DFT results

r²SCAN+U predicts that MnNpBr6 (space group R-3) has an other spins edge below the valence band top of 0.42 eV and an other spins edge above the conduction band bottom of 1.01 eV. r²SCAN+U predicts that monoclinic K2TlUBr6 (space group C2/m, No. 12) has an other spins edge below the valence band top of 2.00 eV and an other spins edge above the conduction band bottom of 0.31 eV. r2SCAN meta-GGA gives cubic Cs2RbRuF6 (space group Fm-3m, No. 225) an other spins edge below the valence band top of 0.38 eV and an other spins edge above the conduction band bottom of 1.61 eV. r²SCAN+rVV10 predicts that triclinic C18H10Ca2CuO14 (space group P-1, No. 2) has an other spins edge below the valence band top of 0.25 eV and an other spins edge above the conduction band bottom of 1.22 eV.